According to MACE-MPA-0 (machine-learned potential), Rb3ClI2 (P-3m1, #164) has a cell volume V of 276.3 Å³, a number of formula units Z of 1 and a volume per atom of 46.05 Å³.
At the SCAN+rVV10 level, WCo (Pmma, #51) shows a cell volume V of 50.33 Å³ and a number of atoms in the cell of 4.
According to r2SCAN+rVV10, RhSn3PO4 (R3, #146) has a cell volume V (hexagonal axes) of 408.8 Å³ and a number of atoms in the cell of 27.
According to CHGNet 0.3.0 (machine-learned potential), Bi2Te3 (Imm2, #44) (remark: doubtful: it relaxed to a cell whose proportions differ from the given one's by over 8%) has a cell volume V of 373.1 Å³, a number of formula units Z of 2 and a volume per atom of 37.31 Å³.
According to r2SCAN, NiWN2 (P6_3/mmc, #194) has a cell volume V of 76.24 Å³, a number of formula units Z of 2 and a volume per atom of 9.530 Å³.
According to r2SCAN, Ti4CoNi3Si4 (Pm) has a cell volume V of 155.1 Å³ and a number of formula units Z of 1.
According to rev-vdW-DF2, Sr2Li2HfSe5 (C2/m, #12) has a cell volume V of 490.2 Å³ and a number of atoms in the cell of 20.
At the r2SCAN+rVV10 level, Mg5SeS4 (I4/mmm, #139) shows a cell volume V (20 atoms) of 361.0 Å³ and a volume per atom of 18.05 Å³.
According to LDA, zircon-type YVO4 has a cell volume V of 302.8 Å³, a number of formula units Z of 4 and a volume per atom of 12.62 Å³.
According to PBE+D3(BJ), InN (F-43m) has a cell volume V of 127.8 Å³ and a number of formula units Z of 4.
At the r2SCAN level, La4Ce3NdN8 (R-3m, #166) shows a cell volume V (hexagonal axes, Z = 3) of 836.6 Å³.
At the PBE level, MgAlSiN3 (Cc, #9) shows a cell volume V (Z = 4) of 258.7 Å³.
According to r2SCAN+rVV10, Cu3ZnTe4 (P-43m, #215) has a cell volume V (8 atoms) of 186.9 Å³ and a volume per atom of 23.36 Å³.
According to PBEsol, AgCu5Sn6 (P-3m1, #164) has a cell volume V (12 atoms) of 227.6 Å³.
At the r2SCAN level, CoOsF6 (R-3, #148) shows a cell volume V (hexagonal axes) of 303.1 Å³ and a number of atoms in the cell of 24.
According to AM05, LiAgIn2Se2S2 (C2) has a cell volume V (Z = 2) of 406.5 Å³.
At the r2SCAN level, Tc2MnB3 (Cmcm, #63) shows a cell volume V of 227.0 Å³, a number of atoms in the cell of 24 and a volume per atom of 9.460 Å³.
According to r2SCAN, Ca8Zr3RuO16 (C2/m, #12) has a cell volume V (Z = 2) of 727.4 Å³.
According to PBEsol, LaTi2PdRh (Fmm2, #42) (remark: doubtful: it relaxed to a cell whose proportions differ from the given one's by over 8%) has a cell volume V of 394.8 Å³ and a number of atoms in the cell of 20.
At the PBEsol+D4 level, NaBrCl2 (P63/mmc) shows a cell volume V of 232.2 Å³, a number of atoms in the cell of 8 and a volume per atom of 29.02 Å³.
According to PBEsol, V4MoCAs4 (P3m1) has a cell volume V of 136.2 Å³ and a number of formula units Z of 1.
At the r2SCAN+D4 level, Gd(NO3)(OH)2 (P21) shows a cell volume V of 178.2 Å³ and a number of atoms in the cell of 18.
According to PBEsol, CdTe5 (Pmna, #53) has a cell volume V (Z = 2) of 368.8 Å³.
According to PBEsol, BaTa2O6 (P-31m, #162) has a cell volume V (9 atoms) of 139.0 Å³ and a volume per atom of 15.44 Å³.